Formula	Symmetry	Functional	Result
monoclinic Be4IBrF6	C2	DFT-HSE06	theoretical minimum direct band gap 5.89 eV
cubic NdCr3O4	Pm-3n	a learned potential, on a structure that the potential relaxed and DFT didn't	mean atomic volume of the structure optimised with a machine-learned potential and not with DFT 11.68 Å^3/atom; formation energy from a machine-learning potential on its own relaxed structure without DFT relaxation -2.274 eV atom⁻¹; energy relative to competing phases from a machine-learning potential, on a geometry optimized with the potential but not with DFT 172 meV atom⁻¹